{"compound": "corundum-type Mg4Ta2O9", "space_group": "P-3c1", "method": "r2SCAN, quasi-harmonic to first order", "r²SCAN orientation-averaged coefficient of linear thermal expansion at 300 K [10⁻⁶/K]": 8.1, "mean α_L (r²SCAN, 300–1000 K) [10⁻⁶/K]": 9.8, "average Grüneisen parameter at 300 K (r2SCAN)": 1.35, "constant-volume thermal pressure coefficient at 300 K from the r2SCAN functional [MPa/K]": 3.82}